DFT results

Formula; Symmetry; System; Functional; Remark; Result
MnNi5Zn2; I4/mmm, no. 139; -; r2SCAN; -; "average Bader volume of Mn 10.2 Å3; average Bader volume of Ni 11.8 Å3; average Bader volume of Zn 11.1 Å3"
Sr5Ge2As; I4/mcm, no. 140; -; r2SCAN; -; "modulus of rigidity 25.6 GPa; elastic modulus 61.9 GPa; Poisson's ratio (μ) 0.21; density 4.28 g/cm3; bulk modulus (K) 34.7 GPa; elastic anisotropy index Aᵁ 0.23"
Y3Ir6P5; Pmmn, no. 59; -; r2SCAN; -; "total DOS at the Fermi energy calculated with SOC 0.36 per eV per atom; E_coh with spin-orbit coupling 5.88 eV/atom"
C4H5BrN2O; P-1, no. 2; pressure: 1 GPa; r2SCAN+D3(BJ); -; hole conductivity effective mass (directional harmonic mean) 2.836 m₀
Ti3MgN2; P63/mmc, no. 194; -; SG4; -; mean density of states in a window of roughly ±0.4 eV centred on E_F 0.531 states/eV per atom
MgRuF6; R-3; -; r2SCAN shifted to the HSE06 gap; -; "computed energy difference ΔE (absorption onset minus band gap) 0.03 eV; direct absorption edge (α = 10 μm⁻¹) 2.63 eV; direct-transition absorption coefficient α(589 nm) 0.00 per μm; ideal solar conversion efficiency of a 0.5 micron thick PV cell without phonon-assisted absorption 3.5 %"
ZrRhAs; Pnma, no. 62; -; r2SCAN; -; "number of electrons in occupied 4d states per Zr atom 3.1; centroid of the occupied Zr 4d PDOS (E_F = 0) -2.78 eV; number of electrons in occupied 4d states per Rh atom 8.3; centroid of the occupied Rh 4d PDOS (E_F = 0) -2.89 eV; number of electrons in occupied 4s states per As atom 1.5; centroid of the occupied As 4s PDOS (E_F = 0) -12.43 eV"
CrFe2Pt9; P4/mmm, no. 123; -; r2SCAN; -; "absolute local spin moment on Cr including SOC 3.27 Bohr magnetons; absolute local spin moment on Fe including SOC 3.56 Bohr magnetons"
CaNi2F6; P-31m, no. 162; -; r2SCAN+U; -; "number of electrons in occupied 3d states per Ni atom 8.1; centre of gravity of the occupied Ni 3d states with respect to the top of the valence band -1.44 eV; number of electrons in occupied 2p states per F atom 5.8; centre of gravity of the occupied F 2p states with respect to the top of the valence band -2.88 eV"
Mg3Te2Se; Cc; -; G0W0 with spin-orbit coupling; -; computed VBM–CBM gap 3.9 eV
Bi2ScGaO6; P21/c, no. 14; -; r2SCAN; -; "average Bader volume of Bi 16.8 Å3; average Bader volume of Sc 8.1 Å3; average Bader volume of Ga 7.0 Å3; average Bader volume of O 12.4 Å3"
NdSF; P4/nmm, no. 129; substitutional Zr impurity at the Nd site (Zr_Nd); r2SCAN with HSE06 band edges; further charges may be stable; "number of unpaired non-4f electrons (q = +1) 0.00; number of unpaired non-4f electrons (q = 0) 1"
RbTbP4O12; P21/c, no. 14; -; r2SCAN; -; "hole mass 7° off the a-axis 21 m₀; hole effective mass along [010] 34 m₀"
BaMgMnF7; P21/c; (12-1) surface, ending in 4 F over F; r2SCAN+U; -; "filled surface-state position with respect to the VB maximum 0.28 eV; azimuthally averaged tensile surface stress 0.5 N/m"
Sc3VRu4; R-3m, no. 166; -; r2SCAN; -; bulk modulus B 178 GPa
NbV5 (10-10); P-3m1, no. 164; t_film = 7.4 Å; AM05; -; E_vac − E_F 3.3 eV
alpha-BaZr(PO4)2; C2/m; -; r2SCAN; -; "number of electrons in occupied 5p states per Ba atom 6.0; centre of gravity of the occupied Ba 5p states with respect to the top of the valence band -10.17 eV; number of electrons in occupied 4d states per Zr atom 1.7; centre of gravity of the occupied Zr 4d states with respect to the top of the valence band -3.93 eV; number of electrons in occupied 3p states per P atom 1.0; centre of gravity of the occupied P 3p states with respect to the top of the valence band -4.73 eV"
Mg2ZrSnO6; R3; electrons; HSE06+SOC; -; "S at carrier concentration 1e+18 cm⁻³ and T = 600 K -539 uV/K; S at carrier concentration 1e+19 cm⁻³ and T = 600 K -347 uV/K; S at carrier concentration 1e+20 cm⁻³ and T = 600 K -195 uV/K; S at carrier concentration 1e+21 cm⁻³ and T = 600 K -110 uV/K"
WTa2Al8; C2/m; -3% uniaxial strain along [001]; PET-MAD-S 1.6 (machine-learned potential); -; atomic volume 15 Å3/atom
Ti2WZn; P4/mmm, no. 123; -; r2SCAN; -; ρλ along the worst axis 12.4 ×10⁻¹⁶ Ω m²
Ba6SbP2Cl3; C2/m, no. 12; -; r2SCAN+rVV10; -; "mean atoms-in-molecules (AIM) charge on Ba 1.37 e; mean atoms-in-molecules (AIM) charge on Sb -1.80 e; mean atoms-in-molecules (AIM) charge on P -1.90 e; mean atoms-in-molecules (AIM) charge on Cl -0.88 e"
Ba8Pt3Si43; R32; -; r2SCAN; -; "average Bader volume of Ba 25.6 Å3; average Bader volume of Pt 27.3 Å3; average Bader volume of Si 19.4 Å3"
HgGaSSe; P63mc, no. 186; -; r2SCAN+D4; doubtful: it includes the strain energy of another functional's geometry; formation energy per atom -0.3 eV/atom
CsSiO6I; P312, no. 149; -; HSE06; without LO-TO splitting; ω_max(Γ) 792 cm^-1